Simulation summary

Compound  Symmetry  Case  Theory  Remark  Result
HfPd9Ag2  #123  -  r2SCAN  -  interband ε2 (0.5 eV) 97; interband ε2 (0.75 eV) 67; interband ε2 (1 eV) 40; interband ε2 (1.25 eV) 32; interband ε2 (1.5 eV) 26; interband ε2 (2 eV) 19
Cs4Rb4ZnHgBi4  C2/m  at 1.5 GPa  MACE-MPA-0+D3(BJ) (machine-learned potential)  -  volume 46 Å³ per atom
AgIrS2  #164  -  WC  doubtful: the gap is so narrow that the bands may be inverted  hole mass (harmonic mean over directions) 0.365 m_e
Co3Sb4O6F6  #146  -  r2SCAN+U  without LO-TO splitting  highest zone-center phonon frequency 716 cm⁻¹
VGa2Al  #119  -  r2SCAN  -  permittivity at 633 nm (ε1) 20; permittivity at 633 nm (ε2) 22
HfSiO4(100) on a ZnTe(110) substrate  -  -  r2SCAN+rVV10 with HSE06 band edges  -  valence offset (film less substrate) -3.90 eV; conduction offset (film less substrate) 1.35 eV
AgGaxAl1−xO2 (x = 0.5)  #166  random substitutional alloy  r2SCAN  -  volume 11 Å³ per atom
CaVF6  C2/m  -  r2SCAN+U  -  electron mass (along b) 9.9 m_e; electron mass (at 9° from c) 12 m_e; electron mass (at 9° from the normal to the bc plane) 24 m_e
RbBaSrO6I  #146  -  PBEsol  doubtful  hole mass (harmonic mean over directions) 3.144 m_e
Pa2Os3Si  #166  -  r2SCAN  -  reflectance (450 nm) 61 %; reflectance (550 nm) 60 %; reflectance (633 nm) 62 %; reflectance (650 nm) 62 %
La3Si2C2  #139  (100)-oriented surface, 7.6 Å thick film  vdW-DF3-opt1  -  surface energy 1.3 J/m²
Na2La2AsCl5  I4/mmm  -  r2SCAN+rVV10  -  calculated smallest direct gap 0.274 eV